Computed values

r2SCAN+D4 run on Zr2Te3 in P3m1 finished: conventional cell volume = 139.4 Å³, number of formula units Z = 1
DFT-r2SCAN run on BaSrHg4 in P6/mmm finished: conventional cell volume = 183.5 Å³, number of formula units Z = 1
r2SCAN+rVV10 run on Hf2Ir2BiAs in P-4m2 finished: conventional cell volume = 121.6 Å³, number of formula units Z = 1
SG4 run on Mg5PdAl in P4/mmm finished: conventional cell volume (Z = 1) = 141.7 Å³
PET-OMAD-S (machine-learned potential) run on Sr2ScAlO6 in Fm-3m finished: conventional cell volume (40 atoms) = 483.2 Å³, volume per atom = 12.08 Å³
BEEF-vdW run on UHg2 in P6/mmm finished: conventional cell volume (Z = 1) = 73.80 Å³
r2SCAN+rVV10 run on MgP4 in P21/c finished: conventional cell volume (10 atoms) = 195.2 Å³, volume per atom = 19.52 Å³
r2SCAN+rVV10 run on Al(SeH)Se in Pma2 finished: conventional cell volume = 172.6 Å³, number of atoms in the cell = 8
DFT-PBEsol run on GaAlAsSb in Pm finished: conventional cell volume (8 atoms) = 207.1 Å³
DFT-PBEsol run on Si2GeC in P-4m2 finished: conventional cell volume = 59.64 Å³, number of atoms in the cell = 4, volume per atom = 14.91 Å³
DFT-PBEsol run on InAl4N2As3 in R3m finished: conventional cell volume (hexagonal axes) = 549.4 Å³, number of formula units Z = 3
DFT-r2SCAN run on TaZn16 in Cmcm finished: conventional cell volume (Z = 4) = 982.6 Å³
DFT-r2SCAN run on orthorhombic Y2TiO5 in Pnma finished: conventional cell volume = 428.5 Å³, number of atoms in the cell = 32, volume per atom = 13.39 Å³
r2SCAN+D4 run on YCuTe2 in P-3m1 finished: conventional cell volume = 228.5 Å³, number of formula units Z = 2, volume per atom = 28.56 Å³
PET-OMat-S (machine-learned potential) run on BaSb2Al2O7 in R32 finished: conventional cell volume (hexagonal axes) = 644.2 Å³, number of atoms in the cell = 36
DFT-r2SCAN run on Ce2MnSe4 in P21 finished: conventional cell volume = 388.2 Å³, number of atoms in the cell = 14, volume per atom = 27.73 Å³